DFT results

Pt5InP (P4/mmm) was studied in PBEsol, where its intrinsic resistivity at 300 K equals 16.0 μΩ-cm.

Sc3AlO (Cmcm) was studied in r2SCAN, where its intrinsic resistivity at 300 K equals 38.0 μΩ-cm.

Within PBEsol, MgYNi2Si2 (P-3m1) is found to have an intrinsic resistivity at 300 K of 21.4 μΩ-cm.

rhombohedral BaRh2As (R-3m, No. 166) was studied in r2SCAN, where its intrinsic resistivity at 300 K equals 37.9 μΩ-cm.

Within r2SCAN, cubic ScNiCuZn (F-43m, No. 216) is found to have an intrinsic resistivity at 300 K of 21.7 μΩ-cm.

orthorhombic IrGe (Pnma, No. 62) was studied in PBEsol with spin–orbit coupling, where its intrinsic resistivity at 300 K equals 44.0 μΩ-cm.

Within r2SCAN, hexagonal NbMoRuC (P-6m2, No. 187) is found to have an intrinsic resistivity at 300 K of 44.3 μΩ-cm.

Within PBEsol, Hf4ZnGaC2 (P-6m2) is found to have an intrinsic resistivity at 300 K of 40.1 μΩ-cm.

B33 ZrNi (Cmcm) was studied in r2SCAN, where its intrinsic resistivity at 300 K equals 25.0 μΩ-cm. Measurements on ZrNi (amorphous) find a resistivity of 184 μΩ cm (metallic glass).

Within PBEsol, tetragonal Zr4GaSi (I422, No. 97) is found to have an intrinsic resistivity at 300 K of 26.0 μΩ-cm.

Within r2SCAN, tetragonal ScCoAl5 (P4/mmm, No. 123) is found to have an intrinsic resistivity at 300 K of 10.8 μΩ-cm.

orthorhombic TaFeP (Pnma, No. 62) was studied in PBEsol with spin–orbit coupling, where its intrinsic resistivity at 300 K equals 52.0 μΩ-cm.